La5Mg2Ru3 in No. 199 by DFT (r2SCAN) -> N_5d(EF) of La in states/(eV·La atom) 0.42, N_4f(EF) of La in states/(eV·La atom) 0.044, N_4d(EF) of Ru in states/(eV·Ru atom) 0.24
MgIr5 in No. 155 by DFT (r2SCAN) -> N_5d(EF) of Ir in states/(eV·Ir atom) 1.31
Ta3Sn in No. 123 by DFT (r2SCAN) -> N_5d(EF) of Ta in states/(eV·Ta atom) 1.01, N_5s(EF) of Sn in states/(eV·Sn atom) 0.015, N_5p(EF) of Sn in states/(eV·Sn atom) 0.20
La3Y2Sb3 in P63/mcm by r2SCAN+rVV10 -> N_5d(EF) of La in states/(eV·La atom) 0.93, N_4f(EF) of La in states/(eV·La atom) 0.074, N_4d(EF) of Y in states/(eV·Y atom) 1.12, N_5s(EF) of Sb in states/(eV·Sb atom) 0.007, N_5p(EF) of Sb in states/(eV·Sb atom) 0.081
Ba2Au6GeSb in No. 12 by DFT (r2SCAN) -> N_5d(EF) of Ba in states/(eV·Ba atom) 0.46, N_5d(EF) of Au in states/(eV·Au atom) 0.081, N_4s(EF) of Ge in states/(eV·Ge atom) 0.090, N_4p(EF) of Ge in states/(eV·Ge atom) 0.37, N_5s(EF) of Sb in states/(eV·Sb atom) 0.041, N_5p(EF) of Sb in states/(eV·Sb atom) 0.49
PdCu3Au7 in No. 156 by DFT (r2SCAN) -> N_4d(EF) of Pd in states/(eV·Pd atom) 0.27, N_3d(EF) of Cu in states/(eV·Cu atom) 0.12, N_5d(EF) of Au in states/(eV·Au atom) 0.10
YSc2SiC in P4/mmm by DFT (r2SCAN) -> N_4d(EF) of Y in states/(eV·Y atom) 0.56, N_3d(EF) of Sc in states/(eV·Sc atom) 0.77, N_3p(EF) of Si in states/(eV·Si atom) 0.015, N_2p(EF) of C in states/(eV·C atom) 0.032
Hf4PdZn in No. 65 by DFT (r2SCAN) -> N_5d(EF) of Hf in states/(eV·Hf atom) 0.35, N_4d(EF) of Pd in states/(eV·Pd atom) 0.10, N_3d(EF) of Zn in states/(eV·Zn atom) 0.008
Zr6NiP2 in No. 189 by DFT (r2SCAN) -> N_4d(EF) of Zr in states/(eV·Zr atom) 0.84, N_3d(EF) of Ni in states/(eV·Ni atom) 0.43, N_3p(EF) of P in states/(eV·P atom) 0.098
Sc4Ir5Zn in No. 123 by DFT (r2SCAN) -> N_3d(EF) of Sc in states/(eV·Sc atom) 0.16, N_5d(EF) of Ir in states/(eV·Ir atom) 0.17, N_3d(EF) of Zn in states/(eV·Zn atom) 0.009
Sc6RhPd2 in No. 71 by DFT (r2SCAN) -> N_3d(EF) of Sc in states/(eV·Sc atom) 0.87, N_4d(EF) of Rh in states/(eV·Rh atom) 0.17, N_4d(EF) of Pd in states/(eV·Pd atom) 0.10
SrYCu10 in Pmmm by DFT (r2SCAN) -> N_4d(EF) of Sr in states/(eV·Sr atom) 0.57, N_4d(EF) of Y in states/(eV·Y atom) 1.00, N_3d(EF) of Cu in states/(eV·Cu atom) 0.13